Simulation summary

Crystal & Space group & Theory & Result \\
\hline
RbBaFe2Cl8 & C2/m & r²SCAN+U+rVV10 & quadrupole coupling size (Ba) 74.3 MHz; highest NQR line (Ba) 37.3 MHz; field gradient Vzz (Fe) 11.7 ×10²¹ V/m²; field gradient's asymmetry (Fe) 0.23 \\
RhPd2Al2 & Cmmm & r2SCAN meta-GGA & plasma frequency 5.35 eV; rms Fermi velocity 9.70 ×10⁵ m/s; resistivity times mean free path 17.6 ×10⁻¹⁶ Ω m²; lowest plasma frequency 4.86 eV; highest plasma frequency 5.73 eV; resistivity times mean free path along best axis 14.8 ×10⁻¹⁶ Ω m² \\
YNiIO6 & P312 & r2SCAN meta-GGA & electron mass (in the ab plane) 0.79 m_e; electron mass (along c) 0.62 m_e \\
Rb2Hg7 & P-3m1 & PBEsol with spin–orbit coupling & highest phonon energy 11 meV \\